{"compound": "Li₂RbBN₂", "space_group": "I4/mmm, tetragonal", "method": "r2SCAN shifted to the HSE06 gap", "index of refraction at 589 nm for light polarized perpendicular to the c-axis": 1.83, "refractive index along the c axis at 589 nm": 2.07}